Computed values

HfTiGe2Si2 [F222]
functional: PET-MAD-S 1.6 (machine-learned potential)
volume of the unit cell: 382.6 Å³
number of atoms in the cell: 24

Ca₅Ag₃ [I4/mcm]
functional: r²SCAN
unit cell volume: 946.2 Å³
number of formula units Z: 4

C₂₀H₁₀N₂ [P1̄]
functional: PET-OMat-S+D3(BJ) (machine-learned potential)
unit cell volume: 622.8 Å³
number of atoms in the cell: 64
volume per atom: 9.731 Å³

Cs₂NaAgH₄ [I4̄]
functional: r²SCAN
volume of the conventional unit cell (16 atoms): 340.6 Å³

Pt2Ge [I4/mmm]
functional: LAK
cell volume V (Z = 2): 103.5 Å³

CoSc₇Cl₁₂ [R3̄]
functional: r2SCAN+rVV10
unit cell volume (hexagonal axes, Z = 3): 1361 Å³

HfGe [P6₃/mmc]
functional: r²SCAN
unit cell volume (8 atoms): 162.2 Å³

AlIn₅P₄Sb₂ [Cm]
functional: MACE-MPA-0 (machine-learned potential)
cell volume: 678.0 Å³
number of formula units Z: 2